Simulation summary

Within r2SCAN, KGe3TaO9 (P-6c2) is found to have a max. k_t² of 0.0 %, a maximum longitudinal piezoelectric strain coefficient of 0.7 pC/N, a largest e33 over all crystal orientations of 0.06 C/m2, a maximum e31,f of 0.07 C/m2, a highest longitudinal piezoelectric g constant of 9.0 mV m/N and a maximum piezoelectric energy-harvesting FOM (e31,f)²/(ε_0ε_r) of 0.1 GPa.